First-principles data

Compound	Space group	Functional	Result
MnC2O4·2H2O	C2/c	r2SCAN+U+rVV10	largest sphere-integrated spin magnetisation 4.28 Bohr magnetons
TiVAt6	P-31m, #162	r2SCAN+rVV10	largest sphere-integrated spin magnetisation 2.45 Bohr magnetons
CsNa2Fe3(P2O7)2Cl	C2/c, #15	r2SCAN+U	largest sphere-integrated spin magnetisation 3.46 Bohr magnetons; stabilization energy of the best altermagnetic state over the best competing magnetic state -6.0 meV per magnetic atom